Calculated properties

We ran r2SCAN with hybrid band edges on amorphous Si0.6B0.4O1.8 on GaN (remark: a learned potential made the glass) and found that its VBO (GaN − Si$_{0.6}$B$_{0.4}$O$_{1.8}$) is 2.508 eV.
We ran r2SCAN with HSE06 band edges on largely disordered Ti$_3$Be in contact with amorphous HfO$_2$ (remark: a learned potential made the glass; doubtful) and found that its Schottky barrier height for holes is 4.241 eV.
When Pt$_3$Ti in contact with amorphous HfO$_2$ is calculated with r2SCAN with HSE06 band edges (remark: a learned potential made the glass; doubtful), the Schottky barrier height for holes is 3.29 eV.
When Co3In on amorphous ZrO2 is calculated with r2SCAN with HSE06 band edges (remark: a learned potential made the glass; doubtful), the Schottky barrier height for holes is 3.803 eV.
We ran r2SCAN with hybrid band edges on the amorphous Al$_{0.5}$Ta$_{0.5}$O$_{1.45}$N$_{0.36}$/4H-SiC heterojunction (remark: a learned potential made the glass) and found that its VBO (4H-SiC − Al$_{0.5}$Ta$_{0.5}$O$_{1.45}$N$_{0.36}$) is 1.619 eV.
When the amorphous Zr$_{0.8}$Nb$_{0.2}$O$_{2.1}$/4H-SiC heterojunction is calculated with r2SCAN with hybrid band edges (remark: a learned potential made the glass), the VBO (4H-SiC − Zr$_{0.8}$Nb$_{0.2}$O$_{2.1}$) is 2.096 eV.
When crystalline Al3Ti on amorphous ZrO2 with 4.5 O/nm² between them is calculated with r2SCAN with HSE06 band edges (remark: a learned potential made the glass; doubtful), the Schottky barrier height for holes is 4.245 eV.
When the amorphous BeHfO$_3$/GaN heterojunction is calculated with r2SCAN with hybrid band edges (remark: a learned potential made the glass), the VBO (GaN − BeHfO$_3$) is 1.175 eV.
When Re in contact with amorphous Al$_2$O$_3$ is calculated with r2SCAN with HSE06 band edges (remark: a learned potential made the glass; doubtful), the Schottky barrier height for holes is 4.01 eV.
When Ba in contact with amorphous HfSiO$_4$ is calculated with r2SCAN with HSE06 band edges (remark: a learned potential made the glass; doubtful), the Schottky barrier height for holes is 5.13 eV.
We ran r2SCAN with HSE06 band edges on crystalline Ta$_3$AlC$_4$ in contact with amorphous HfO$_2$, interfacial oxygen 7 nm⁻² (remark: a learned potential made the glass; doubtful) and found that its Schottky barrier height for holes is 4.069 eV.
When crystalline Hf$_3$TiC$_4$ in contact with amorphous Al$_2$O$_3$ is calculated with r2SCAN with HSE06 band edges (remark: a learned potential made the glass; doubtful), the Schottky barrier height for holes is 3.577 eV.
We ran r2SCAN with HSE06 band edges on crystalline TaN in contact with amorphous HfSiO$_4$ (remark: a learned potential made the glass; doubtful) and found that its Schottky barrier height for holes is 3.659 eV.
We ran r2SCAN with HSE06 band edges on largely disordered CaRe in contact with amorphous HfO$_2$, interfacial oxygen 7 nm⁻² (remark: a learned potential made the glass; doubtful) and found that its Schottky barrier height for holes is 4.474 eV.
When crystalline Hf3MoN4 on amorphous HfSiO4 with 2 O/nm² between them is calculated with r2SCAN with HSE06 band edges (remark: a learned potential made the glass; doubtful), the Schottky barrier height for holes is 4.382 eV.
We ran r2SCAN with HSE06 band edges on Ru$_3$Ir in contact with amorphous ZrO$_2$ (remark: a learned potential made the glass; doubtful) and found that its Schottky barrier height for holes is 3.32 eV.